Calculations on IrKO6Ru (#149) with DFT-r2SCAN yield an energy above hull of 33 meV/atom, a cohesive energy of 4.58 eV/atom, a density of 5.19 g/cm³ and a formation energy with spin-orbit coupling of -1.112 eV/atom.

Calculations on K3Nb2S11 (#15) with r2SCAN+rVV10 yield an energy above hull of 3 meV/atom, a cohesive energy of 4.13 eV/atom and a density of 2.63 g/cm³.

Calculations on Cl4Pu (#65) with r2SCAN+rVV10 yield an energy above hull of 65 meV/atom, a cohesive energy of 3.88 eV/atom, a density of 4.50 g/cm³ and a formation energy with spin-orbit coupling of -2.109 eV/atom.

With r2SCAN+rVV10, we obtain for MgCd4Se5 (R3m) an energy above hull of 7 meV/atom, a cohesive energy of 2.93 eV/atom and a density of 5.17 g/cm³.

With DFT-r2SCAN, we obtain for Ca2Cs3H7 (#139) an energy above hull of 2 meV/atom, a cohesive energy of 2.35 eV/atom and a density of 3.09 g/cm³.

Calculations on Ge2O7Ta2 (#36) with DFT-r2SCAN yield an energy above hull of 160 meV/atom, a cohesive energy of 6.26 eV/atom, a density of 7.08 g/cm³ and a formation energy with spin-orbit coupling of -2.298 eV/atom.

With DFT-r2SCAN, we obtain for B3F2LiNd6O13 (#15) (remark: 4f levels left out) an energy above hull of 0.0 meV/atom and a density of 5.81 g/cm³.

With r2SCAN+U, we obtain for Fe3Mn2O24P6W (#146) an energy above hull of 15 meV/atom and a density of 3.81 g/cm³.

Calculations on HoCrTeO6 (P-31c) with r2SCAN+U (remark: 4f levels left out) yield an energy above hull of 0.0 meV/atom, a density of 6.69 g/cm³, a net moment without 4f moments of 0.00 μB per formula unit and a formation energy with spin-orbit coupling of -2.415 eV/atom.

Calculations on CeCs2S3 (#63) with r2SCAN+rVV10 yield an energy above hull of 65 meV/atom, a cohesive energy of 4.27 eV/atom and a density of 3.78 g/cm³.

With r2SCAN+rVV10, we obtain for KPuSe2 (#166) an energy above hull of 0.0 meV/atom, a cohesive energy of 4.34 eV/atom, a density of 6.10 g/cm³ and a formation energy with spin-orbit coupling of -1.817 eV/atom.

With DFT-r2SCAN, we obtain for AgNa4O8Pd3 (#12) an energy above hull of 39 meV/atom, a cohesive energy of 3.65 eV/atom and a density of 5.63 g/cm³.

Calculations on Cl6CsW (#15) with r2SCAN+U+rVV10 yield an energy above hull of 0.0 meV/atom and a density of 3.95 g/cm³. Experimentally, it has a density of 3.82 g/cm³ (single crystal).

Calculations on Br12CdPb5 (#12) with r2SCAN+rVV10 yield an energy above hull of 39 meV/atom, a cohesive energy of 2.94 eV/atom, a density of 5.71 g/cm³ and a formation energy with spin-orbit coupling of -0.936 eV/atom.

Calculations on CsO6OsTe (#74) with DFT-r2SCAN yield an energy above hull of 0.0 meV/atom, a cohesive energy of 4.47 eV/atom, a density of 6.83 g/cm³ and a formation energy with spin-orbit coupling of -1.336 eV/atom.

With DFT-r2SCAN, we obtain for AuGaO2 (#194) an energy above hull of 3 meV/atom, a cohesive energy of 4.32 eV/atom, a density of 10.31 g/cm³ and a formation energy with spin-orbit coupling of -1.327 eV/atom.